Q: What does HSE give for Zn2P2S6 [#12]?
A: The cell volume (Z = 2) is 449.2 Å³ and the volume per atom is 22.46 Å³.

Q: What does GGA-PBE give for CoB12C2 [R-3m]?
A: The unit cell volume (hexagonal axes, Z = 3) is 342.9 Å³ and the volume per atom is 7.620 Å³.

Task: estimate the r²SCAN result for AuIn [P21/m].
Answer: unit cell volume 170.2 Å³ and number of formula units Z 4

Task: estimate the r²SCAN result for SnCuS2 [Pmna].
Answer: volume of the conventional unit cell 160.5 Å³, number of formula units Z 2 and volume per atom 20.07 Å³